First-principles data

crystal; symmetry; theory; result
Y4Zn2InAl; R-3m; r2SCAN; "convex hull distance ΔE_hull 20 meV atom⁻¹; cohesive energy per atom 3.64 eV/atom; Fermi-level density of states 0.56 per eV per atom; unrenormalised electronic heat capacity coefficient 10.48 mJ/(mol K²); crystallographic density Dx 5.45 g/cm3"
Hf2InSb3; P-4m2, no. 115; r2SCAN; "convex hull distance ΔE_hull 81 meV atom⁻¹; cohesive energy per atom 4.21 eV/atom; Fermi-level density of states 0.36 per eV per atom; unrenormalised electronic heat capacity coefficient 5.16 mJ/(mol K²); crystallographic density Dx 9.83 g/cm3; energy of formation including the spin-orbit interaction -0.422 eV/atom"
Mg2MnCo5B2; Pbam, no. 55; r2SCAN; "convex hull distance ΔE_hull 83 meV atom⁻¹; cohesive energy per atom 4.36 eV/atom; Fermi-level density of states 0.59 per eV per atom; unrenormalised electronic heat capacity coefficient 14.0 mJ/(mol K²); crystallographic density Dx 6.45 g/cm3"
Pd3Sn2As; Cmc21, no. 36; r2SCAN; "convex hull distance ΔE_hull 27 meV atom⁻¹; cohesive energy per atom 4.06 eV/atom; Fermi-level density of states 0.31 per eV per atom; unrenormalised electronic heat capacity coefficient 4.44 mJ/(mol K²); crystallographic density Dx 9.23 g/cm3; energy of formation including the spin-orbit interaction -0.438 eV/atom"
TaNiAs2; P-3m1, no. 164; r2SCAN; "convex hull distance ΔE_hull 25 meV atom⁻¹; cohesive energy per atom 5.04 eV/atom; Fermi-level density of states 0.49 per eV per atom; unrenormalised electronic heat capacity coefficient 4.68 mJ/(mol K²); crystallographic density Dx 10.23 g/cm3; energy of formation including the spin-orbit interaction -0.447 eV/atom"
MgPd6Sn; P4/mmm, no. 123; r2SCAN; "convex hull distance ΔE_hull 5 meV atom⁻¹; cohesive energy per atom 4.18 eV/atom; Fermi-level density of states 0.73 per eV per atom; unrenormalised electronic heat capacity coefficient 13.84 mJ/(mol K²); crystallographic density Dx 10.38 g/cm3; energy of formation including the spin-orbit interaction -0.477 eV/atom"
Ba4AgTe3; Pmmm, no. 47; r2SCAN+rVV10; "convex hull distance ΔE_hull 97 meV atom⁻¹; cohesive energy per atom 4.00 eV/atom; Fermi-level density of states 0.70 per eV per atom; unrenormalised electronic heat capacity coefficient 13.28 mJ/(mol K²); crystallographic density Dx 5.09 g/cm3; energy of formation including the spin-orbit interaction -1.544 eV/atom"
Sr6ZnIn3; P21/m; r2SCAN; "convex hull distance ΔE_hull 47 meV atom⁻¹; cohesive energy per atom 2.31 eV/atom; Fermi-level density of states 0.39 per eV per atom; unrenormalised electronic heat capacity coefficient 9.2 mJ/(mol K²); crystallographic density Dx 4.39 g/cm3"
HfZr2C3; C2/m; r2SCAN; "convex hull distance ΔE_hull 3 meV atom⁻¹; cohesive energy per atom 7.79 eV/atom; Fermi-level density of states 0.13 per eV per atom; unrenormalised electronic heat capacity coefficient 1.80 mJ/(mol K²); crystallographic density Dx 8.53 g/cm3; energy of formation including the spin-orbit interaction -1.028 eV/atom"
Ba4GeBi4; P42/nmc, no. 137; r2SCAN+rVV10; "convex hull distance ΔE_hull 59 meV atom⁻¹; cohesive energy per atom 3.50 eV/atom; Fermi-level density of states 0.13 per eV per atom; unrenormalised electronic heat capacity coefficient 2.79 mJ/(mol K²); crystallographic density Dx 6.52 g/cm3; energy of formation including the spin-orbit interaction -0.938 eV/atom"
PtAu; P-3m1, no. 164; r2SCAN; "convex hull distance ΔE_hull 53 meV atom⁻¹; cohesive energy per atom 4.50 eV/atom; Fermi-level density of states 0.79 per eV per atom; unrenormalised electronic heat capacity coefficient 3.72 mJ/(mol K²); crystallographic density Dx 19.85 g/cm3; energy of formation including the spin-orbit interaction 0.044 eV/atom"
Sc6SnAs2Te3; C2/m, no. 12; r2SCAN; "convex hull distance ΔE_hull 45 meV atom⁻¹; cohesive energy per atom 4.67 eV/atom; Fermi-level density of states 0.44 per eV per atom; unrenormalised electronic heat capacity coefficient 12.4 mJ/(mol K²); crystallographic density Dx 5.34 g/cm3; energy of formation including the spin-orbit interaction -1.332 eV/atom"
YPu2I6; C2/m; r2SCAN+rVV10; "convex hull distance ΔE_hull 29 meV atom⁻¹; cohesive energy per atom 3.68 eV/atom; Fermi-level density of states 0.69 per eV per atom; unrenormalised electronic heat capacity coefficient 14.76 mJ/(mol K²); crystallographic density Dx 6.52 g/cm3; energy of formation including the spin-orbit interaction -1.343 eV/atom"
Hf4FeCu; P4/mmm; r2SCAN; "convex hull distance ΔE_hull 70 meV atom⁻¹; cohesive energy per atom 5.74 eV/atom; Fermi-level density of states 0.71 per eV per atom; unrenormalised electronic heat capacity coefficient 10.08 mJ/(mol K²); crystallographic density Dx 12.72 g/cm3; energy of formation including the spin-orbit interaction -0.078 eV/atom"
SrMgPd; Pnma, no. 62; r2SCAN; "convex hull distance ΔE_hull 0.0 meV atom⁻¹; cohesive energy per atom 3.07 eV/atom; Fermi-level density of states 0.40 per eV per atom; unrenormalised electronic heat capacity coefficient 2.82 mJ/(mol K²); crystallographic density Dx 4.84 g/cm3"
Ti5Mn4Ir; P4/mmm, no. 123; r2SCAN; "convex hull distance ΔE_hull 16 meV atom⁻¹; cohesive energy per atom 4.68 eV/atom; Fermi-level density of states 0.67 per eV per atom; unrenormalised electronic heat capacity coefficient 15.8 mJ/(mol K²); crystallographic density Dx 7.86 g/cm3; energy of formation including the spin-orbit interaction -0.335 eV/atom"